Simulation summary

Compound	Space group	System	Method	Result	expt.
LiV4S8	P-3m1	-	PBEsol	calculated density 3.59 g/cm3; N(E_F) 0.65 per eV per atom	-
rhodium diantimonide	No. 14	-	r²SCAN	calculated density 8.65 g/cm3; E_hull (compound itself excluded from the hull) -35 meV per atom; cohesive energy 4.01 eV per atom	density 8.867 g/cm³ (arsenopyrite, 298 K)
Sr4Fe2O7	No. 12	-	r2SCAN+U	calculated density 5.15 g/cm3	-
MgRh6P4	No. 187	-	r²SCAN	calculated density 8.42 g/cm3; E_hull (compound itself excluded from the hull) 32 meV per atom; cohesive energy 5.16 eV per atom; N(E_F) 0.40 per eV per atom	-
RhSbSe	P213	-	PBE	calculated density 8.24 g/cm3; E_hull (compound itself excluded from the hull) -104 meV per atom; cohesive energy 4.23 eV per atom	density 8.56 g/cm³ (pyrite type, 298 K, ordered, X-ray density)
magnesium aluminate spinel	-	-3% (001) biaxial strain	PBEsol	calculated density 3.650 g/cm3; average distance from each atom to its closest neighbor 1.897 Å; minimum distance from O to its nearest neighbors 1.892 Å; longest O–X distance (X = first-shell neighbor) 1.944 Å; strain perpendicular to the (001) plane 3.350 %	unstrained MgAl2O4 (spinel, Fd-3m): density 3.55 g/cm³ (specific gravity of mineral)
ScRh4Ir	No. 12	-	r²SCAN	calculated density 12.36 g/cm3; E_hull (compound itself excluded from the hull) 93 meV per atom; cohesive energy 5.87 eV per atom; N(E_F) 1.13 per eV per atom	-
GaGeBr5	P-1	-	r2SCAN+D4	calculated density 3.98 g/cm3; E_hull (compound itself excluded from the hull) -4 meV per atom	-